First-principles data

Crystal & Symmetry & Method & Remark & Magnetic moment per formula unit [μB] \\
\hline
Fe2MnAl & P4/mmm & r2SCAN & - & 8.03 \\
Nd2MnReSn2 & P-4m2 & PBEsol & another spin order may be lower & 9.53 \\
Eu2Y3Co5Ga & Cmcm & PBE+U & another spin order may be lower & 11.38 \\
Ag16PdSn7Te16Se8 & Pm & r2SCAN+rVV10 & - & 0.00 \\
Ba2O(O2) & C2/m & r2SCAN+rVV10 & - & 0.00 \\
Ta3Mo & Cmmm & r2SCAN & - & 0.00 \\
GdFe2Ge2 & I4/mmm & r2SCAN & the magnetic order is undecided & 12.36 \\
Fe2AlB2 MAB phase & - & r2SCAN+SOC & - & 2.99 \\
NaWO3 & Pm-3m & r2SCAN & - & 0.00 \\
Be3SiAs2Te2 & Cmm2 & r2SCAN & - & 0.00 \\
LuBiO4 & P42_12 & B3LYP & - & 0.00 \\
MnFe2SiN4 & C2 & r2SCAN & - & 0.00 \\
HgF2 & Fm-3m & r2SCAN+rVV10 & - & 0.00 \\
RbNa2FeF5 & P4/mbm & r2SCAN & another spin order may be lower & 4.00 \\
CoSn4Bi & C2/c & r2SCAN & - & 0.64 \\
VRh4Ge2 & R-3m & r2SCAN & - & 0.00 \\
Heusler MnCo2Ti & - & PBEsol & - & 4.88 \\
Mn2Pt5Cu & I4/mmm & r2SCAN & - & 8.68 \\
Ti4MoC5 & I4/m & r2SCAN & - & 0.00 \\
SrScZn3 & R-3m & r2SCAN+rVV10 & - & 0.00 \\
MnPt2Cu5 & Pbam & r2SCAN & - & 0.00 \\
HfVSe4 & Cmmm & LDA & another spin order may be lower & 1.03 \\
titanium tin carbide MAX phase & - & r2SCAN & - & 0.00 \\
NaGe2N3 & Cc & r2SCAN & - & 0.00 \\